r²SCAN run on Cs₄CrAgAs₂ (Imm2) finished: net magnetic moment = 0.00 μB per formula unit
r2SCAN+rVV10 run on Ag₂OsBr₆ (R3̄) finished: magnetic moment per formula unit = 0.00 μB
r²SCAN run on Sr₂CrPt₄Ge₃ (P4̄m2) finished: net moment = 0.00 μB/formula unit
r²SCAN run on L12 Fe₃Ga finished: magnetic moment = 7.25 μB/formula unit
B3LYP run on Cu12SnSi5O18 (P1) finished: net magnetic moment = 0.00 μB/formula unit
MVS run on MgMn5Te6 (P3m1) (remark: another spin order may be lower) finished: total spin moment per formula unit = 25.00 μB
optB88-vdW run on CdInI₃ (Pmma) finished: total magnetic moment = 0.00 μB per formula unit
r²SCAN run on niobium monoarsenide (I4₁md) finished: magnetic moment = 0.00 μB per formula unit